{"compound": "Fe2Ni9Zn intermetallic", "space_group": "P4/mmm, No. 123", "method": "r²SCAN", "E above hull [meV atom⁻¹]": 0.0, "energy of cohesion [eV per atom]": 4.52, "D(EF) [per eV per atom]": 0.46, "unrenormalized Sommerfeld coefficient γ0 [mJ/(mol K²)]": 13.1, "volumetric mass density [g/cm³]": 8.97}
{"compound": "La3Pt8Ge (lanthanum platinum germanide)", "space_group": "R3m, No. 160", "method": "r²SCAN", "E above hull [meV atom⁻¹]": 71, "energy of cohesion [eV per atom]": 6.09, "D(EF) [per eV per atom]": 0.46, "unrenormalized Sommerfeld coefficient γ0 [mJ/(mol K²)]": 13.0, "volumetric mass density [g/cm³]": 14.23, "spin-orbit-corrected formation energy per atom [eV per atom]": -0.968}
{"compound": "Mo2RuCo3 intermetallic", "space_group": "R-3m, No. 166", "method": "PBEsol+DMFT", "Sommerfeld coefficient γ [mJ/(mol K²)]": 41.730}
{"compound": "aluminium diboride (AlB2)", "space_group": "P6/mmm, No. 191", "method": "r²SCAN", "coefficient of linear expansion at 300 K averaged over the three principal axes [10⁻⁶/K]": 9.487, "Grüneisen constant γ at 300 K": 1.734, "Cp (300 K) [J/(mol K)]": 48.12, "entropy at 298.15 K [J/(mol K)]": 35.22, "experiment": "heat capacity 43.64 J/(mol K) (298.15 K), standard entropy 34.73 J/(mol K) (298.15 K)"}
{"compound": "Hf3FeAl12 intermetallic", "space_group": "P4/mmm, No. 123", "method": "r²SCAN", "E above hull [meV atom⁻¹]": 63, "energy of cohesion [eV per atom]": 4.50, "D(EF) [per eV per atom]": 0.32, "unrenormalized Sommerfeld coefficient γ0 [mJ/(mol K²)]": 12.0, "volumetric mass density [g/cm³]": 5.91, "spin-orbit-corrected formation energy per atom [eV per atom]": -0.323}
{"compound": "SrCa3Ni2 intermetallic", "space_group": "C2/m, No. 12", "method": "r2SCAN+rVV10", "E above hull [meV atom⁻¹]": 38, "energy of cohesion [eV per atom]": 3.09, "D(EF) [per eV per atom]": 0.63, "unrenormalized Sommerfeld coefficient γ0 [mJ/(mol K²)]": 9.00, "volumetric mass density [g/cm³]": 2.96}
{"compound": "Zr2Ag intermetallic", "space_group": "I4/mmm, No. 139", "method": "r²SCAN", "E above hull [meV atom⁻¹]": 0.0, "energy of cohesion [eV per atom]": 4.85, "D(EF) [per eV per atom]": 0.53, "unrenormalized Sommerfeld coefficient γ0 [mJ/(mol K²)]": 3.72, "volumetric mass density [g/cm³]": 7.55}
{"compound": "La2In5Ga intermetallic", "space_group": "Amm2, No. 38", "method": "r²SCAN", "E above hull [meV atom⁻¹]": 28, "energy of cohesion [eV per atom]": 3.42, "D(EF) [per eV per atom]": 0.34, "unrenormalized Sommerfeld coefficient γ0 [mJ/(mol K²)]": 6.40, "volumetric mass density [g/cm³]": 7.28}
{"compound": "SrAuZn2Ga intermetallic", "space_group": "Imm2, No. 44", "method": "r²SCAN", "E above hull [meV atom⁻¹]": 56, "energy of cohesion [eV per atom]": 2.64, "D(EF) [per eV per atom]": 0.49, "unrenormalized Sommerfeld coefficient γ0 [mJ/(mol K²)]": 5.80, "volumetric mass density [g/cm³]": 7.75, "spin-orbit-corrected formation energy per atom [eV per atom]": -0.449}
{"compound": "Ba2YFeO6 (barium yttrium iron oxide)", "space_group": "Fm-3m, No. 225", "method": "r2SCAN+U", "S_vib(50 K) [J/(mol K)]": 16, "S_vib(100 K) [J/(mol K)]": 61, "S_vib(200 K) [J/(mol K)]": 154, "S_vib(298 K) [J/(mol K)]": 229, "S_vib(600 K) [J/(mol K)]": 386, "S_vib(1000 K) [J/(mol K)]": 509}
{"compound": "Gd2TiO5", "space_group": "Pnma", "method": "r²SCAN", "300 K volume [Å^3/atom]": 14.05, "theoretical density at a temperature of 300 K [g/cm³]": 6.54, "static-lattice bulk modulus [GPa]": 141, "0 K bulk modulus [GPa]": 138, "300 K bulk modulus [GPa]": 136, "constant-pressure heat capacity at 300 K [J/(mol K)]": 158.4}
{"compound": "SrPdAs (strontium palladium arsenide)", "space_group": "P63/mmc, No. 194", "method": "r²SCAN", "S_vib(50 K) [J/(mol K)]": 18.9, "S_vib(100 K) [J/(mol K)]": 51.6, "S_vib(200 K) [J/(mol K)]": 96.6, "S_vib(298 K) [J/(mol K)]": 125.1, "S_vib(600 K) [J/(mol K)]": 176.4, "S_vib(1000 K) [J/(mol K)]": 214.5}